Computed values

We ran HSE06 hybrid DFT on cubic CuMn4S8 (F-43m) and found that its calculated spin-resolved band gap (one channel) is 1.57 eV.
When rhombohedral Zn3P6N12Cl (R3m) is calculated with HSE06 hybrid DFT, the calculated spin-resolved band gap (one channel) is 5.61 eV.
We ran HSE06 hybrid DFT on trigonal Ni4Pd2O9 (P-3c1) and found that its calculated spin-resolved band gap (one channel) is 3.13 eV.
We ran HSE06 hybrid DFT on monoclinic Tl3Cr2PaSe6 (C2/m) and found that its calculated spin-resolved band gap (one channel) is 1.46 eV.
When CrZrSe3 (R-3) is calculated with HSE06 hybrid DFT, the calculated spin-resolved band gap (one channel) is 1.89 eV.
We ran HSE06 hybrid DFT on Ag2PbIrBr8 (P2/m) and found that its calculated spin-resolved band gap (one channel) is 2.50 eV.
We ran HSE06 hybrid DFT on triclinic La4MgMn3O12 (P-1) and found that its calculated spin-resolved band gap (one channel) is 4.82 eV.
When orthorhombic KHg2F7 (Cmmm) is calculated with HSE06 hybrid DFT, the calculated spin-resolved band gap (one channel) is 4.47 eV.
We ran HSE06 hybrid DFT on triclinic RbAg2ZnF8 (P-1) and found that its calculated spin-resolved band gap (one channel) is 3.28 eV.
We ran HSE06 hybrid DFT on trigonal Sr3Al2ZrO9 (P-3m1) and found that its calculated spin-resolved band gap (one channel) is 6.57 eV.
When RbMn3(CO3)4 (R32) is calculated with HSE06 hybrid DFT, the calculated spin-resolved band gap (one channel) is 5.82 eV.
We ran HSE06 hybrid DFT on cubic TlCu6O8Cl (Fm-3m) and found that its calculated spin-resolved band gap (one channel) is 2.24 eV.